RhOF [Pna2₁] by r2SCAN → unit cell volume (12 atoms) 132.8 Å³